First-principles data

| Compound | Space group | Theory | Remark | Result |
|---|---|---|---|---|
| cubic perovskite HgCsF3 | Pm-3m, #221 | hybrid DFT (HSE06) | - | calculated smallest valence-to-conduction band separation at the same k-point 4.74 eV; calculated density 6.61 g cm⁻³ |
| MgIn2Te4 | I-4 | hybrid DFT (HSE06) | - | calculated smallest valence-to-conduction band separation at the same k-point 2.03 eV; calculated E_gap with SO coupling 1.72 eV |
| Tb4N2Se3 | C2/m, #12 | hybrid DFT (HSE06) | 4f levels left out | calculated smallest valence-to-conduction band separation at the same k-point 2.18 eV |
| alpha-KHF2 | I4/mcm | DFT (PBE) | - | calculated smallest valence-to-conduction band separation at the same k-point 6.94 eV |
| BaSi3P2S4 | P1, #1 | hybrid DFT (HSE06) | - | calculated smallest valence-to-conduction band separation at the same k-point 2.43 eV |
| Mg2SrRaS4 | Cm, #8 | hybrid DFT (HSE06) | - | calculated smallest valence-to-conduction band separation at the same k-point 3.73 eV |
| TiCrO5 | P4/n, #85 | hybrid DFT (HSE06) | - | calculated smallest valence-to-conduction band separation at the same k-point 2.81 eV |
| yttrium chloride (YCl3) | P6_3/m, #176 | DFT (r2SCAN) | - | calculated smallest valence-to-conduction band separation at the same k-point 4.46 eV |